## In$_{2}$Se$_{3}$ [Imm2, No. 44], indium-on-selenium antisite (InSe), Wyck. 2a, frac. coords. 0 0 0.28
hybrid DFT (HSE06) results
transition level above valence band (+1/0): 1.12 eV
transition level below conduction band (+1/0): 0.01 eV